crystal  symmetry  theory  ρλ along the worst axis [×10⁻¹⁶ Ω m²]
Y$_{2}$Pt$_{3}$Sn$_{5}$  Ibam, orthorhombic  r2SCAN meta-GGA  40.9
ScIrSn$_{2}$  Cmcm, orthorhombic  r2SCAN meta-GGA  31.2